crystal; space group; case; theory; remark; result
Cs2 Hf2 K1 S10 Sc3; C2/m; -; r2SCAN+rVV10; without LO-TO splitting; top zone-centre optical mode 368 cm^-1
Mg3CoO4; Pm-3m; double counting: following, kelvin: 600; PBEsol+DMFT at 600 K; -; magnetic-ion character at the poorer band edge in DMFT, set to 0 if gapless or if a wide band determines the gap 82 %
As2 Gd1 Y2; R-3m; -; r2SCAN meta-GGA; -; ΔEf -1.36 eV/atom
RbTlSe2; I4/mcm; -; r2SCAN+rVV10; -; calculated band gap 1.36 eV